DFT results

Within r2SCAN+SOC, Ta3HfW2 (P4/mmm) is found to have a volume of the conventional unit cell of 107.2 Å³ and a number of atoms in the cell of 6.